DFT results

- Sn2TeSe (P21/c, No. 14): the RPA on parting layers (on PBEsol's orbitals, with r2SCAN+rVV10's spacing and relaxation) exfoliation energy in the random phase approximation 29.0 meV Å⁻²
- WMo2Te4Se2 (P3m1): r2SCAN+rVV10 m*_DOS (electrons) 1.5 mₑ, Nc at room temperature 4.4e+19 per cm³, gap to the next-higher conduction band 0.90 eV, hole mass 0.79 mₑ, hole density-of-states effective mass 1.5 mₑ, hole effective density of states (Nv) at room temperature 4.5e+19 per cm³
- RaMg3Pb2 (C2/m): r2SCAN meta-GGA interband ε2 at 3 eV 17, interband ε2 at 5 eV 3.1
- AgIn5Se8 (P-42m, No. 111): r2SCAN+SOC (remark: The undoped crystal's own electrons and holes change the coefficient by 10 μV/K or more up to 10¹⁸ per cm³ at 600 K and up to 10¹⁹ at 900 K, and the second set's often at heavier doping and lower temperature too. Those values, of which some even have their sign reversed, hang on the gap, and on giving electrons and holes the same relaxation time. r2SCAN usually makes a gap too narrow. HSE06 gives these bands a gap of 1.18 eV) electrical conductivity per relaxation time σ/τ of the undoped material at 600 K 0.015 ×10¹⁸ per Ω m s, electrical conductivity per relaxation time σ/τ of the undoped material at 900 K 0.20 ×10¹⁸ per Ω m s
- BaMo6Te6 (P-6, No. 174): r2SCAN+rVV10 n(Te 5p) per atom summed over filled states 4.5, occupied Te 5p band center relative to the Fermi level -3.47 eV
- Aea2 Si2CN4(100)/I4/mmm Ca4Sb2O(001) interface: r2SCAN+rVV10 ideal work of separation (W_sep) 0.926 J m⁻², smallest cross-interface atomic separation 2.27 Å, potential step due to the interface dipole 1.50 eV
- Hf3CN2 (Immm, No. 71): DFT-LDA (remark: doubtful: it includes the strain energy of another functional's geometry) formation enthalpy -1.86 eV per atom
- SrGaSi (I41md, No. 109): DFT-LDA mean density of states in a window of roughly ±0.2 eV centred on EF 0.434 states/eV per atom
- Ba2Zn4InGe3 (P-4m2, No. 115): r2SCAN meta-GGA resistivity–mean free path product along the worst axis 124 ×10⁻¹⁶ Ω m²
- rock salt lead(II) telluride: r2SCAN meta-GGA magnetic moment 0.00 Bohr magnetons per atom
- tongbaite (chrome carbide): PBE+D3 formation enthalpy -0.16 eV per atom [measured: formation enthalpy -87.8 kJ/mol (orthorhombic, 298 K)]
- HfZr2TiN2 (Amm2): DFT (PBEsol) average volume per atom 14.6 Å³ per atom
- NaAg2BiO4 (P4/nmm, No. 129): r2SCAN meta-GGA Bi-site Vzz -37.7 ×10²¹ V/m², (Vxx − Vyy)/Vzz at the Bi site 0.00, modulus of the bismuth nuclear quadrupole coupling e²Qq/h 385 MHz, frequency of the uppermost Bi NQR line 64.2 MHz, O-site Vzz 9.56 ×10²¹ V/m², (Vxx − Vyy)/Vzz at the O site 0.88
- Ag2Zr(SeO3)2F2 (Cmce), Nb on Zr's site: HSE06 hybrid DFT (+1/0) donor level above the valence band 1.95 eV, (+1/0) donor level below the conduction band 1.80 eV, (0/−1) acceptor level above the valence band 2.81 eV, (0/−1) acceptor level below the conduction band 0.95 eV
- AgGaSeS (Cc, No. 9): r2SCAN+SOC undoped Seebeck coefficient at 600 K -733 uV/K, undoped Seebeck coefficient at 900 K -518 uV/K
- Cu3Ga3SiSe8 (P-4, No. 81), aluminum substitutional on silicon: HSE06 hybrid DFT (0/−1) acceptor level above the valence band 0.09 eV, (0/−1) acceptor level below the conduction band 1.90 eV
- Ti2RhPt9 (P4/mmm): r2SCAN meta-GGA magnetic moment 0.00 Bohr magnetons per atom
- ZnFe2(AsO4)2(OH)2 (P21/c), (010) surface, ending in OH (out of FeAsO3H) over O, FeAsO2 (out of FeAsO3H), O, Zn, O and FeAsO3H, from the bulk band edges: HSE06 hybrid DFT surface electron affinity 6.98 eV
- NbMoS4 (P-6m2, No. 187): r2SCAN+rVV10 (remark: metallic, and in good metals electrons carry most of the heat) bulk/shear modulus ratio 1.63, longitudinal acoustic velocity 4.61 km/s, transverse speed of sound 2.68 km/s, vm 2.97 km/s, Debye temp. 333 K, minimum lattice thermal conductivity κ_min 0.79 W m-1 K-1
- Pd3Ag5 (Cmmm, No. 65), neutral palladium-site vacancy (next to 10 Ag and 2 Pd), silver-rich, 32 atoms/cell: DFT (PBEsol) defect formation enthalpy ΔHf 0.98 eV
- Pd5Ge (C2/m): r2SCAN meta-GGA g(EF) 0.54 per eV per atom
- IrTeSe2 (P1, No. 1): r2SCAN meta-GGA bulk elastic modulus 54 GPa
- Y4InSi3 (Pmm2, No. 25): r2SCAN meta-GGA g(EF) 0.53 per eV per atom
- GaAlP2 (P-4m2, No. 115), at 300 kelvin: r2SCAN meta-GGA a-axis lattice thermal conductivity 57 W m-1 K-1, κ_lat (b axis) 57 W m-1 K-1, κ_lat (c axis) 43 W m-1 K-1